Simulation summary

PbTaSbO6 (space group P-31c) was studied in DFT (r2SCAN), where its formation energy equals -2.11 eV/atom.
Cs2CdGe4 (space group F-43m) was studied in r2SCANh, where its formation energy equals -0.14 eV/atom.